Computed values

| Crystal | Symmetry | Method | Remark | Result |
|---|---|---|---|---|
| C8O4Se2 | Pnnm | r2SCAN+rVV10 | no self-trapped carrier was found | self-trapping energy for holes 0.00 eV |
| Cu2ZnSiTe2S2 | Fmm2 | DFT-r2SCAN | no self-trapped carrier was found | self-trapping energy for holes 0.00 eV |
| Sr2HfS4 | Pbam, #55 | r2SCAN+rVV10 | no self-trapped carrier was found | self-trapping energy for holes 0.00 eV |
| KGeIO6 | P312, #149 | DFT-r2SCAN | - | self-trapping energy for holes 1.057 eV; energy of the self-trapped hole level above the valence band maximum 2.90 eV |